Simulation summary

We ran r2SCAN+U shifted to the HSE06 gap on Co₂ScSnO₆ (R3) and found that its lowest photon energy with direct absorption coefficient α_dir ≥ 1 μm⁻¹ is 3.95 eV, its calculated excess of the optical onset over the energy gap is 0.19 eV, its lowest photon energy with direct absorption coefficient α_dir ≥ 10 μm⁻¹ is 4.05 eV, its α_direct at λ = 589 nm is 0.00 per μm and its theoretical maximum power conversion efficiency of a 0.5 μm thick solar cell from direct absorption is 0.0 %. We ran r2SCAN+rVV10 shifted to the HSE06 gap on Cs₂Rb₃InCl₆ (C2/m) and found that its lowest photon energy with direct absorption coefficient α_dir ≥ 1 μm⁻¹ is 4.54 eV, its calculated excess of the optical onset over the energy gap is 0.14 eV, its lowest photon energy with direct absorption coefficient α_dir ≥ 10 μm⁻¹ is 4.81 eV, its α_direct at λ = 589 nm is 0.00 per μm and its theoretical maximum power conversion efficiency of a 0.5 μm thick solar cell from direct absorption is 0.0 %. We ran r2SCAN+U shifted to the HSE06 gap on Zn₃FeInO₆ (R3m) and found that its lowest photon energy with direct absorption coefficient α_dir ≥ 1 μm⁻¹ is 3.12 eV, its calculated excess of the optical onset over the energy gap is 0.06 eV, its lowest photon energy with direct absorption coefficient α_dir ≥ 10 μm⁻¹ is 3.66 eV, its α_direct at λ = 589 nm is 0.00 per μm and its theoretical maximum power conversion efficiency of a 0.5 μm thick solar cell from direct absorption is 3.2 %. When SrZr(PO₄)₂ (P-1) is calculated with r2SCAN shifted to the HSE06 gap, the lowest photon energy with direct absorption coefficient α_dir ≥ 1 μm⁻¹ is 6.21 eV, the calculated excess of the optical onset over the energy gap is 0.11 eV, the lowest photon energy with direct absorption coefficient α_dir ≥ 10 μm⁻¹ is 6.46 eV, the α_direct at λ = 589 nm is 0.00 per μm and the theoretical maximum power conversion efficiency of a 0.5 μm thick solar cell from direct absorption is 0.0 %.